Simulation summary

Ba2BiNbO6 (space group C2/m) by r²SCAN => modulus of rigidity 45.0 GPa, elastic modulus (E) 121 GPa, lateral contraction ratio ν 0.35, theoretical density 7.08 g/cm3, bulk modulus B 134 GPa, universal anisotropy index A^U 0.95
LiYbCu2P2 (space group P-3m1, trigonal) by r²SCAN => modulus of rigidity 58.4 GPa, elastic modulus (E) 145 GPa, lateral contraction ratio ν 0.24, theoretical density 6.92 g/cm3, bulk modulus B 89.0 GPa, universal anisotropy index A^U 1.1
NbVWRu (space group F-43m, cubic) by r²SCAN => modulus of rigidity 116 GPa, elastic modulus (E) 301 GPa, lateral contraction ratio ν 0.30, theoretical density 11.8 g/cm3, bulk modulus B 254 GPa, universal anisotropy index A^U 0.35
V3Zn (space group Cmmm) by r²SCAN => modulus of rigidity 47 GPa, elastic modulus (E) 126 GPa